DFT results

compound & symmetry & theory & result \\
\hline
TaMoCO & P3m1 & RPBE & calculated band gap 0.0 eV \\
CsPdTlAs$_{2}$ & Imma & DFT (r2SCAN) & magnetic moment per atom 0.0 μB per atom \\